{"formula": "HgSi3C3", "sg": "Pm-3n, no. 223", "case": "temperature: 300, mass of: Hg, mass: 50.0", "xc": "Boltzmann equation in r2SCAN, with Hg's mass set to 50", "wave-like tunneling fraction of the lattice thermal conductivity at 300 K from the Boltzmann transport equation in r2SCAN with the mass of one element altered [%]": 1.00, "4-phonon to total scattering rate ratio τ_4ph⁻¹/τ_tot⁻¹ for heat-carrying modes with one element's mass rescaled (phonon BTE, r2SCAN, 300 K) [%]": 3.0, "κ-weighted median phonon MFP at 300 K with mass substitution on one element (Boltzmann transport, r2SCAN meta-GGA) [nm]": 342.7, "lattice thermal conductivity along the a axis at 300 K from the Boltzmann transport equation in r2SCAN with the atomic mass of one element changed [W m⁻¹ K⁻¹]": 77.30, "κ_l,b (300 K, BTE, r2SCAN, mass substitution on one element) [W m⁻¹ K⁻¹]": 77.30, "c-axis lattice thermal conductivity at 300 K from the Boltzmann transport equation in r2SCAN with the atomic mass of one element altered [W m⁻¹ K⁻¹]": 77.30}